Formula & Space group & Theory & net magnetisation per magnetic atom with non-collinear spins allowed [μ_B] \\
\hline
Mo3 O10 Pa1 & P6mm & r2SCAN+U & 1.00 \\